Computed values

r2SCAN+rVV10 predicts that Ca3Ga2Bi4 (C2/c) has a volume of the unit cell of 1119 Å³, a number of atoms in the cell of 36 and a volume per atom of 31.09 Å³. PBEsol predicts that Na2LaYS4 (I-4m2) has a conventional cell volume (Z = 2) of 371.8 Å³ and a volume per atom of 23.24 Å³.